Simulation summary

[r²SCAN+rVV10 with HSE06 band edges] Al₂Cs₃Sb₃ in P2₁/m, No. 11, Alᵢ: ZPL position for hole capture by a center of charge 0 = 0.91 eV, Franck–Condon shift for hole capture at charge 0 = 0.26 eV, mean phonon energy ħω for hole capture at q = 0 = 23 meV, lower bound on the Huang–Rhys factor S for hole capture in charge state 0 = 11.2, classical activation energy for non-radiative capture of a hole by the defect with charge 0 = 0.41 eV, Eem (radiative h⁺ capture, initial charge 0) = 0.65 eV
[r²SCAN with HSE06 band edges] KBaYSi2O7 in P21/c, Ba vacancy (remark: further charges may be stable): ZPL position for electron capture by a center of charge -1 = 4.77 eV, Franck–Condon shift for electron capture at charge -1 = 1.40 eV, mean energy of the phonons coupled to electron capture by a center of charge -1 = 66 meV, S (Huang–Rhys, lower bound) for e⁻ capture at q = -1 = 21.2, configuration-coordinate crossing-point barrier for electron capture by the -1 charge state = 2.04 eV, PL band maximum ħω_max for radiative capture of a CBM electron in charge state -1 = 3.37 eV